Simulation summary

LuCuGe (space group P-6m2, No. 187); r2SCAN; total magnetic moment per formula unit: 0.00 μB
ScZrSi2 (space group Pmn21); r2SCAN; magnetic moment: 0.00 μB per formula unit
LiFe2Ni6Ge4 (space group P6/mmm, No. 191); r2SCAN; net magnetic moment: 0.00 μB per formula unit
SrCaTi2O6 (space group Pmc21, No. 26); r2SCAN; total spin moment per formula unit: 0.00 μB
Cu18Au6TlTe (space group Pmmm, No. 47); r2SCAN; total spin moment: 0.00 μB per formula unit
V2FeIr3 (space group Cmmm, No. 65); PBEsol; total magnetic moment: 0.32 μB/formula unit
Ti2Co2IrPtZn2 (space group P-4m2); r2SCAN; total spin moment per formula unit: 0.00 μB
CaHfO3 (space group R3c); HSE06; net magnetic moment: 0.00 μB per formula unit